Calculated properties

crystal	symmetry	case	method	remark	result
In3Te2(0001) surface	P-3m1	-	r²SCAN+rVV10	-	surface energy 0.17 J/m²
Al5C3N	P63mc	under uniaxial strain of -1% in the [11-20] direction	PET-OMAD-S (machine-learned potential)	-	energy relative to the unstrained cell 0.893 meV/atom; uniaxial stress, positive in tension -2.518 GPa
RbGaCr2O8	C2/m	Ga-site Mg (Mg_Ga)	r²SCAN with HSE06 band edges	-	transition level above valence band (0/-1) 1.08 eV; transition level below conduction band (0/-1) 2.69 eV
TlInAl2Cl8	R-3	-	r²SCAN+rVV10	-	energy above hull 10 meV/atom; cohesive energy 3.56 eV/atom; density 3.22 g/cm³; formation energy with spin-orbit coupling -1.630 eV/atom
Ce4SnSe3	I4/mmm	-	r²SCAN+rVV10	-	states at the Fermi level 0.57 per eV per atom
Sc2CrInC	P4/mmm	-	r²SCAN	-	permittivity at 633 nm (ε1) 8.4; permittivity at 633 nm (ε2) 14
a-HfSiO4	-	Si-site Mo (Mo_Si), averaged over sites	HSE	this method failed its lab check; a learned potential made the glass	transition level above valence band (+2/+1) 2.08 eV; transition level below conduction band (+2/+1) 3.86 eV; transition level above valence band (+1/0) 3.09 eV; transition level below conduction band (+1/0) 2.85 eV; transition level above valence band (0/-1) 4.16 eV; transition level below conduction band (0/-1) 1.78 eV
BaAm2S4	Pnma	-	r²SCAN+rVV10	-	mean Bader basin volume (Ba) 25.8 Å³; mean Bader basin volume (Am) 20.3 Å³; mean Bader basin volume (S) 29.3 Å³